DFT results

* tetragonal Rh2PtAl (space group I-4m2), Pb substituting for Al, 1/8 substitution: BEEF-vdW electronic DOS in a window of about ±0.4 eV centered on the Fermi energy 1.026 states/eV per atom
* hexagonal Ba5Sb3 (space group P63/mcm), neutral Sb self-interstitial, simulation box of 32 atoms: vdW-DF2 electronic DOS in a window of about ±0.4 eV centered on the Fermi energy 0.245 states/eV per atom